Simulation summary

an estimate of the branch point (r²SCAN+rVV10) run on In2PSb (space group I-42d) finished: branch-point energy EBP above the valence-band edge = 0.23 eV